Computed values

orthorhombic Cs3RbF8 [Immm, No. 71] | PET-MAD-S 1.6 (machine-learned potential) | unit cell volume 513.4 Å³ | number of atoms in the cell 24 | volume per atom 21.39 Å³
Cs4CuGaTe4 [I222] | r2SCAN+rVV10 | cell volume 830.4 Å³ | number of atoms in the cell 20 | volume per atom 41.52 Å³
Cd2MgSSe2 [P-3m1] | DFT (LDA) | unit cell volume (6 atoms) 120.2 Å³
C54 RuAl2 | DFT-PBEsol | cell volume V 328.8 Å³ | number of formula units Z 8